r2SCAN predicts that beryllium chloride (Ia-3d, no. 230) has an enthalpy of formation of -1.54 eV atom⁻¹. In the lab, BeCl2 (phase not stated) shows a formation enthalpy of -1.694 eV/atom (298.15 K).